Computed values

[DFT-r2SCAN] Zn2CuGaSe4 in Amm2: volume of the unit cell = 359.3 Å³, number of atoms in the cell = 16
[DFT-r2SCAN] Zr2GeSi in Amm2: volume of the unit cell (8 atoms) = 145.2 Å³, volume per atom = 18.15 Å³
[DFT-r2SCAN] Sn5Si2C in #156: volume of the unit cell = 209.6 Å³, number of formula units Z = 1
[DFT-PBE] BaPb2Zr2TiO9 in #156: volume of the unit cell = 213.0 Å³, number of atoms in the cell = 15, volume per atom = 14.20 Å³
[PET-OMat-S (machine-learned potential)] Ir2Ga5 in #15: volume of the unit cell = 469.1 Å³, number of atoms in the cell = 28, volume per atom = 16.75 Å³
[DFT-PBEsol] CsRbTe in F-43m: volume of the unit cell (Z = 4) = 644.1 Å³, volume per atom = 53.67 Å³
[PET-OMAD-S (machine-learned potential)] CsHgIBr2 in #123: volume of the unit cell (Z = 1) = 182.1 Å³
[DFT-PBE] HP3-silicon disulfide: volume of the unit cell = 277.4 Å³, number of atoms in the cell = 12
[BLYP] TlScTe2 in #160: volume of the unit cell (hexagonal axes) = 420.9 Å³, number of formula units Z = 3, volume per atom = 35.07 Å³
[DFT-PBEsol] Sr2SnNbO6 in #25: volume of the unit cell (Z = 1) = 134.1 Å³
[r2SCAN0] CsMg2Cd2P3 in #166: volume of the unit cell (hexagonal axes, Z = 3) = 608.3 Å³, volume per atom = 25.34 Å³
[DFT-r2SCAN] barium hexaboride in #221: volume of the unit cell (Z = 1) = 77.77 Å³, volume per atom = 11.11 Å³
[MS2] V in Im-3m: volume of the unit cell (2 atoms) = 26.69 Å³, volume per atom = 13.35 Å³
[rVV10] Hf2H4SeS3 in #8: volume of the unit cell (Z = 2) = 391.7 Å³
[DFT-r2SCAN] Ag2ZnIn2S5 in #8: volume of the unit cell (Z = 2) = 470.2 Å³, volume per atom = 23.51 Å³
[DFT-PBEsol] Cd3HgTe4 in #8: volume of the unit cell = 549.0 Å³, number of formula units Z = 2, volume per atom = 34.31 Å³
[r2SCAN+rVV10] C7H8BrNO2S in P21/c: volume of the unit cell = 859.2 Å³, number of formula units Z = 4
[r2SCAN+D3] HgAuSCl in #11: volume of the unit cell (8 atoms) = 204.3 Å³, volume per atom = 25.54 Å³
[DFT-r2SCAN] Mn3As4 in C2/m: volume of the unit cell = 253.1 Å³, number of formula units Z = 2
[DFT-r2SCAN] LaScZnGa in #216: volume of the unit cell (16 atoms) = 364.6 Å³
[PET-OMat-S (machine-learned potential)] Mn3CoSi4 in #146: volume of the unit cell (hexagonal axes) = 272.9 Å³, number of formula units Z = 3
[GFN1-xTB (tight binding)] SiGe in #38: volume of the unit cell = 369.1 Å³, number of formula units Z = 8, volume per atom = 23.07 Å³
[PET-OMAD-S (machine-learned potential)] Pb2Sn2MgCdTe6 in #5: volume of the unit cell = 727.3 Å³, number of atoms in the cell = 24
[HSEsol] CsInTe2 in #15: volume of the unit cell (Z = 16) = 2715 Å³